LaBiPb2 (space group P4/mmm) by MACE-MPA-0 (machine-learned potential) => unit cell volume (Z = 1) 124.4 Å³
SrZnIn (space group C2/m) by PET-OMAD-S (machine-learned potential) => unit cell volume (12 atoms) 307.1 Å³, volume per atom 25.59 Å³
trigonal Cs2TiF6 (space group P-3m1) by LDA+U => unit cell volume (9 atoms) 148.3 Å³
triclinic C26H12Se8 (space group P-1) by rVV10 => unit cell volume 1253 Å³, number of atoms in the cell 92
V2Mo3Si3 (space group Fmm2) by r²SCAN+rVV10 => unit cell volume 874.9 Å³, number of atoms in the cell 64, volume per atom 13.67 Å³
rhombohedral InGa3As3Sb (space group R3m) by GFN1-xTB (tight binding) => unit cell volume (hexagonal axes, 24 atoms) 613.4 Å³, volume per atom 25.56 Å³
Hg2MgSeTe2 (space group P3m1) by WC => unit cell volume (6 atoms) 193.1 Å³
tetragonal Co2Cu (space group I4/mmm) by MEAM (force field) => unit cell volume (6 atoms) 68.59 Å³
monoclinic La3SbO3 (space group C2/m) by r²SCANh => unit cell volume 620.2 Å³, number of formula units Z 4
L12 FePt3 (space group Pm-3m) by HSE06 (remark: not the ground state) => unit cell volume (4 atoms) 58.93 Å³
monoclinic PdPS (space group C2/c) by PBE => unit cell volume (Z = 8) 494.9 Å³
orthorhombic Cr2OTeBr2 (space group Pmm2) by rev-vdW-DF2 => unit cell volume (6 atoms) 143.5 Å³, volume per atom 23.92 Å³
orthorhombic HgZn2S3 (space group Imm2) by PBEsol => unit cell volume (Z = 2) 252.2 Å³
tetragonal BaSr5GaBiO2 (space group P4/mmm) by r²SCAN => unit cell volume (Z = 1) 278.6 Å³
tetragonal BeZnSnPbBi4 (space group I-4) by PET-OMat-S (machine-learned potential) => unit cell volume 552.9 Å³, number of atoms in the cell 16, volume per atom 34.55 Å³
trigonal AuCuAl (space group P3m1) by HSEsol => unit cell volume 43.04 Å³, number of formula units Z 1